monoclinic K4IrO4 [C2/m, No. 12], temp. 300 K
functional: r²SCAN
cubic anharmonic force as a percentage of the harmonic force at classical thermal displacements: 22
percent 4-phonon contribution to τ⁻¹ of heat-carrying phonons: 15
coherence contribution to lattice thermal conductivity in percent: 15

Sc4Ta2Ga3N3 [C2/c]
functional: r²SCAN
density of states at the Fermi energy including spin-orbit interaction: 0.23 per eV per atom

tetragonal ordered Hf0.25Zr0.5Ti0.25O2 [P-42m, No. 111]
functional: RS-DDH
theoretical band gap Eg: 5.42 eV

TiMo3As4 [Pm]
functional: r²SCAN
elastic shear modulus: 86 GPa
Young's modulus (Y): 219 GPa

PdAsS [Pmn21]
functional: r²SCAN
ε1 at 633 nm: 6.5
imaginary part of the dielectric function at 633 nm: 12

trigonal Mg2SiO4 [P-3m1, No. 164], temp. 600 K
functional: r²SCAN
median speed of the phonons responsible for heat conduction along the easiest heat-flow direction: 4.0 km s⁻¹
median τph (heat carriers, highest-κ direction): 1.5 ps

tetragonal Rb2CdTiO4 [I-4, No. 82]
functional: PBEsol
static k value: 12.9

orthorhombic CaBr2(010) with a cubic TaIr3(110) overlayer
functional: r2SCAN+rVV10
minimum atom–atom distance between film and substrate: 2.49 Å
interface dipole: -0.30 eV

hexagonal NdNiIn [P-62m, No. 189]
functional: r²SCAN
lightness (L*): 80
CIELAB a*: 1
colour coordinate b*: 3
C* (CIELAB color): 3

triclinic C16H13ClO2S [P-1, No. 2]
functional: r2SCAN+rVV10
E_above_hull: 219 meV atom⁻¹
cohesive energy Ec: 5.07 eV atom⁻¹
calculated density: 1.57 g cm⁻³

ZnGa2SiO6 [P-6m2], at 2 GPa
functional: r2SCAN+D3(BJ)
V/N: 10.2 Å^3/atom

orthorhombic Ag2SiTe3 [Imm2, No. 44]
functional: r2SCAN+rVV10
interband contribution to ε2 at 0.5 eV: 5.5
interband contribution to ε2 at 0.75 eV: 5.3
interband contribution to ε2 at 1 eV: 5.1
interband contribution to ε2 at 1.25 eV: 3.2
interband contribution to ε2 at 1.5 eV: 2.3
interband contribution to ε2 at 2 eV: 3.8